Computed values

1. FeGe2O6Sr [No. 15]: r2SCAN meta-GGA (remark: other calculations of this phase find no net moment) total magnetic moment 4.01 μB per formula unit
2. NbBeB [P63/mmc]: r2SCAN meta-GGA total spin moment 0.00 μB/formula unit